Simulation summary

| compound | symmetry | functional | result |
|---|---|---|---|
| LiAg$_{3}$Mn$_{2}$O$_{6}$ | C2/m | r²SCAN+U | calculated density 6.53 g/cc |
| NSO$_{3}$F$_{3}$ | R3 | r²SCAN+D4 | calculated density 2.24 g/cc; E$_{hull}$ (compound itself excluded from the hull) 323 meV atom⁻¹ |